DFT results

crystal, functional, remark, pressure [GPa]
amorphous C48B42H10 at 1.727 g/cm³, r2SCAN+rVV10, a learned potential made the glass, -4.3
amorphous C69Si31 at 2.896 g/cm³, r2SCAN+rVV10, a learned potential made the glass, 4.2
amorphous B54C46 at 1.868 g/cm³, r2SCAN+rVV10, a learned potential made the glass, -4.1